Simulation summary

formula, space group, functional, remark, result
rhombohedral MoMn, "R-3m, No. 166", r²SCAN, -, energy above hull 114 meV/atom; cohesive energy 4.32 eV/atom; states at Fermi level 0.78 per eV per atom; unenhanced Sommerfeld coefficient 3.66 mJ/(mol K²); density 8.92 g/cm³
orthorhombic IrZn2, "Cmcm, No. 63", r²SCAN, -, energy above hull 6 meV/atom; cohesive energy 3.65 eV/atom; states at Fermi level 0.20 per eV per atom; unenhanced Sommerfeld coefficient 1.44 mJ/(mol K²); density 13.11 g/cm³; formation energy with spin-orbit coupling -0.272 eV/atom
tetragonal Zr2Pt2Au, "P4/mbm, No. 127", r²SCAN, -, energy above hull 81 meV/atom; cohesive energy 6.22 eV/atom; states at Fermi level 0.61 per eV per atom; unenhanced Sommerfeld coefficient 7.20 mJ/(mol K²); density 13.57 g/cm³; formation energy with spin-orbit coupling -0.982 eV/atom
tetragonal Y2InGa2, "P4/mbm, No. 127", r²SCAN, -, energy above hull 0.0 meV/atom; cohesive energy 4.01 eV/atom; states at Fermi level 0.58 per eV per atom; unenhanced Sommerfeld coefficient 6.80 mJ/(mol K²); density 6.27 g/cm³
orthorhombic PrIr2B2, "Fddd, No. 70", r²SCAN, 4f levels left out, energy above hull 0.0 meV/atom; states at Fermi level 0.40 per eV per atom; unenhanced Sommerfeld coefficient 4.70 mJ/(mol K²); density 11.99 g/cm³; formation energy with spin-orbit coupling -0.808 eV/atom
monoclinic Sr2In2Bi2P, "C2/m, No. 12", r2SCAN+rVV10, -, energy above hull 85 meV/atom; cohesive energy 3.22 eV/atom; states at Fermi level 0.27 per eV per atom; unenhanced Sommerfeld coefficient 4.41 mJ/(mol K²); density 6.63 g/cm³; formation energy with spin-orbit coupling -0.678 eV/atom
CoPt6Cu, P4/mmm, r²SCAN, -, energy above hull 0.0 meV/atom; cohesive energy 5.48 eV/atom; states at Fermi level 0.76 per eV per atom; unenhanced Sommerfeld coefficient 14.32 mJ/(mol K²); density 18.57 g/cm³; formation energy with spin-orbit coupling -0.125 eV/atom
orthorhombic Y3MnB7, "Cmcm, No. 63", r²SCAN, -, energy above hull 0.0 meV/atom; cohesive energy 5.99 eV/atom; states at Fermi level 0.20 per eV per atom; unenhanced Sommerfeld coefficient 5.3 mJ/(mol K²); density 5.23 g/cm³
AlCrTiO6, P42nm, r2SCAN+U, -, energy above hull 99 meV/atom; states at Fermi level 0.05 per eV per atom; unenhanced Sommerfeld coefficient 0.99 mJ/(mol K²); density 4.31 g/cm³
monoclinic Fe2Ni2PdPt2, "C2/m, No. 12", r²SCAN, -, energy above hull 75 meV/atom; cohesive energy 5.05 eV/atom; states at Fermi level 0.83 per eV per atom; unenhanced Sommerfeld coefficient 13.65 mJ/(mol K²); density 13.09 g/cm³; formation energy with spin-orbit coupling -0.172 eV/atom
orthorhombic Mg14CoNi, "Amm2, No. 38", r²SCAN, -, energy above hull 91 meV/atom; cohesive energy 2.02 eV/atom; states at Fermi level 0.33 per eV per atom; unenhanced Sommerfeld coefficient 12.3 mJ/(mol K²); density 2.37 g/cm³
orthorhombic LaZn2Sb2, "Cmcm, No. 63", r²SCAN, -, energy above hull 118 meV/atom; cohesive energy 2.94 eV/atom; states at Fermi level 0.36 per eV per atom; unenhanced Sommerfeld coefficient 4.30 mJ/(mol K²); density 6.99 g/cm³; formation energy with spin-orbit coupling -0.553 eV/atom
monoclinic Co6NiPd, "C2/m, No. 12", r²SCAN, -, energy above hull 48 meV/atom; cohesive energy 4.61 eV/atom; states at Fermi level 0.62 per eV per atom; unenhanced Sommerfeld coefficient 11.60 mJ/(mol K²); density 9.48 g/cm³
monoclinic Y2Ag3MgSe6, "C2/m, No. 12", r²SCAN, -, energy above hull 85 meV/atom; cohesive energy 3.95 eV/atom; states at Fermi level 0.33 per eV per atom; unenhanced Sommerfeld coefficient 9.4 mJ/(mol K²); density 5.84 g/cm³
cubic Ag3HfF8, "Pm-3m, No. 221", r²SCAN, -, energy above hull 63 meV/atom; cohesive energy 4.21 eV/atom; states at Fermi level 0.70 per eV per atom; unenhanced Sommerfeld coefficient 19.7 mJ/(mol K²); density 6.75 g/cm³; formation energy with spin-orbit coupling -2.379 eV/atom
cubic Fr2CuAmBr6, "Fm-3m, No. 225", r2SCAN+rVV10, -, energy above hull 3 meV/atom; states at Fermi level 0.41 per eV per atom; unenhanced Sommerfeld coefficient 9.6 mJ/(mol K²); density 6.11 g/cm³; formation energy with spin-orbit coupling -1.643 eV/atom
monoclinic Rh3Zn2In2, "C2/m, No. 12", r²SCAN, -, energy above hull 102 meV/atom; cohesive energy 3.82 eV/atom; states at Fermi level 0.42 per eV per atom; unenhanced Sommerfeld coefficient 7.00 mJ/(mol K²); density 9.94 g/cm³
Y2RhAl8, P4/mmm, r²SCAN, -, energy above hull 24 meV/atom; cohesive energy 4.44 eV/atom; states at Fermi level 0.29 per eV per atom; unenhanced Sommerfeld coefficient 7.5 mJ/(mol K²); density 4.08 g/cm³
monoclinic CoNi3Pd, "P21/m, No. 11", r²SCAN, -, energy above hull 88 meV/atom; cohesive energy 4.49 eV/atom; states at Fermi level 1.19 per eV per atom; unenhanced Sommerfeld coefficient 14.05 mJ/(mol K²); density 9.77 g/cm³
trigonal Mg3Ni9C2P, "P-3m1, No. 164", r²SCAN, -, energy above hull 68 meV/atom; cohesive energy 4.58 eV/atom; states at Fermi level 0.43 per eV per atom; unenhanced Sommerfeld coefficient 15.2 mJ/(mol K²); density 6.15 g/cm³
tetragonal Sr2MgZn3Ge4, "P-4m2, No. 115", r²SCAN, -, energy above hull 1 meV/atom; cohesive energy 2.98 eV/atom; states at Fermi level 0.24 per eV per atom; unenhanced Sommerfeld coefficient 5.6 mJ/(mol K²); density 5.45 g/cm³
BaCaAgZn, F-43m, r²SCAN, -, energy above hull 101 meV/atom; cohesive energy 2.28 eV/atom; states at Fermi level 0.85 per eV per atom; unenhanced Sommerfeld coefficient 8.04 mJ/(mol K²); density 4.91 g/cm³
orthorhombic Ba2Au3P, "Pmm2, No. 25", r²SCAN, -, energy above hull 50 meV/atom; cohesive energy 3.83 eV/atom; states at Fermi level 0.35 per eV per atom; unenhanced Sommerfeld coefficient 5.04 mJ/(mol K²); density 9.10 g/cm³; formation energy with spin-orbit coupling -0.879 eV/atom
cubic Cs4In3PuBr12, "Im-3m, No. 229", r2SCAN+U, -, energy above hull 48 meV/atom; states at Fermi level 0.08 per eV per atom; unenhanced Sommerfeld coefficient 3.8 mJ/(mol K²); density 4.40 g/cm³
tetragonal Cu4Au4Sn, "I4/m, No. 87", r²SCAN, -, energy above hull 86 meV/atom; cohesive energy 3.60 eV/atom; states at Fermi level 0.32 per eV per atom; unenhanced Sommerfeld coefficient 6.84 mJ/(mol K²); density 13.56 g/cm³; formation energy with spin-orbit coupling 0.013 eV/atom
orthorhombic SrBiAs, "Cmcm, No. 63", r2SCAN+rVV10, -, energy above hull 43 meV/atom; cohesive energy 3.34 eV/atom; states at Fermi level 0.41 per eV per atom; unenhanced Sommerfeld coefficient 2.91 mJ/(mol K²); density 6.85 g/cm³; formation energy with spin-orbit coupling -0.825 eV/atom
tetragonal Ti3MnPd4, "P4/mmm, No. 123", r²SCAN, -, energy above hull 38 meV/atom; cohesive energy 4.72 eV/atom; states at Fermi level 0.83 per eV per atom; unenhanced Sommerfeld coefficient 15.60 mJ/(mol K²); density 8.48 g/cm³
tetragonal Y2ScIn2, "P4/mbm, No. 127", r²SCAN, -, energy above hull 40 meV/atom; cohesive energy 3.94 eV/atom; states at Fermi level 0.71 per eV per atom; unenhanced Sommerfeld coefficient 8.40 mJ/(mol K²); density 5.48 g/cm³
Sc2Mg, Cmcm, r²SCAN, -, energy above hull 6 meV/atom; cohesive energy 3.28 eV/atom; states at Fermi level 0.88 per eV per atom; unenhanced Sommerfeld coefficient 6.21 mJ/(mol K²); density 2.64 g/cm³
trigonal Ba3Mn2WO9, "P-3m1, No. 164", r2SCAN+U, -, energy above hull 10 meV/atom; states at Fermi level 0.02 per eV per atom; unenhanced Sommerfeld coefficient 0.9 mJ/(mol K²); density 7.14 g/cm³; states at Fermi level with spin-orbit coupling 0.03 per eV per atom
orthorhombic Pt14CuIn, "Amm2, No. 38", r²SCAN, -, energy above hull 53 meV/atom; cohesive energy 5.46 eV/atom; states at Fermi level 1.30 per eV per atom; unenhanced Sommerfeld coefficient 49.0 mJ/(mol K²); density 19.68 g/cm³; formation energy with spin-orbit coupling -0.090 eV/atom
Ta2MnB2, P4/mbm, r²SCAN, -, energy above hull 10 meV/atom; cohesive energy 7.00 eV/atom; states at Fermi level 0.41 per eV per atom; unenhanced Sommerfeld coefficient 4.80 mJ/(mol K²); density 13.01 g/cm³; formation energy with spin-orbit coupling -0.700 eV/atom